According to rev-vdW-DF2, Pb5SnTe6 [C2/m] has a directional harmonic mean hole mass ⟨1/m_h*⟩⁻¹ of 0.132 m_e, a G_VRH of 24.46 GPa, a modulus of elasticity (Hill average) of 60.57 GPa, a VRH Poisson's ratio of 0.238 and a longitudinal sound velocity v_l (polycrystalline) of 3.079 km s⁻¹.
According to r²SCAN, a (100) slab of Sc6BiS4 [Cmcm] (Sc6BiS4 termination above Sc6BiS4) has a mean of the two principal surface stresses (tension positive) of 0.2 N/m.
According to r²SCAN, a neutral V_{Pt} center in Zn2Pt2La3Ge4 [Immm] (Pt-rich conditions) has a formation energy of 2.26 eV.
At the r²SCAN level, Ag3HfF7 [Cm] shows an E_form of -2.50 eV per atom.
At the r²SCAN + spin-orbit coupling level, electrons in Ca3LiSbO6 [R-3c] shows a thermoelectric power (TEP) at 900 K with doping of 1e+18 per cubic centimetre of -538 uV/K, a thermoelectric power (TEP) at 900 K with doping of 1e+19 per cubic centimetre of -342 uV/K and a thermoelectric power (TEP) at 900 K with doping of 1e+20 per cubic centimetre of -159 uV/K.
At the full matrix elements in PBEsol, on HSE06's bands level, 1T-SnSe2 [P-3m1] shows a μ_n computed using full matrix elements of 90 cm²/(V s).
At the r²SCAN+rVV10 level, an Im-3m niobium(110)/P2/c indium tantalate (010) stack (remark: this method failed a lab check: work of separation) shows an interfacial work of separation of 2.80 J m⁻².
At the r²SCAN+rVV10 level, BaCaCdBi2 [Cmc21] shows an electron effective mass of 0.22 m_e.